Computed values

r2SCAN meta-GGA run on Ti3Si [Pm-3m] finished: exothermicity of the reaction with Mg(s) = 0.00 eV per Mg atom, first-step mass gain due to Mg uptake = 0.0 %